| formula | space group | theory | result |
|---|---|---|---|
| MgAgF$_3$ | Pnma | DFT (r2SCAN) | volume of the conventional unit cell (Z = 4) 238.0 Å³ |
| ZrHf$_3$Na$_2$N$_6$ | Cm | DFT (r2SCAN) | volume of the conventional unit cell (24 atoms) 304.1 Å³; volume per atom 12.67 Å³ |
| In$_3$AsS$_3$ | Cm | r2SCAN+rVV10 | volume of the conventional unit cell (14 atoms) 382.8 Å³ |
| In$_3$BN$_2$SbP | Cm | DFT (r2SCAN) | volume of the conventional unit cell (Z = 2) 299.6 Å³ |
| Ge$_2$VSbTe$_5$ | P3m1 | rev-vdW-DF2 | volume of the conventional unit cell (Z = 1) 249.8 Å³ |
| CaBAsO$_5$ | P3$_1$21 | DFT (PBEsol) | volume of the conventional unit cell 277.1 Å³; number of atoms in the cell 24 |
| hexagonal close-packed Re | - | DFT (PBE) | volume of the conventional unit cell 29.90 Å³; number of atoms in the cell 2 |
| SnCaBa | P4/nmm | DFT (r2SCAN) | volume of the conventional unit cell 233.9 Å³; number of atoms in the cell 6 |